Q: What does PBEsol give for rhombohedral silver tantalate (R-3c)?
A: The unit-cell volume (hexagonal axes) is 359.0 Å³, the number of atoms in the cell is 30 and the volume per atom is 11.97 Å³.

Q: What does r2SCAN give for orthorhombic LaBN$_{2}$ (Pnma)?
A: The unit cell volume (16 atoms) is 201.9 Å³.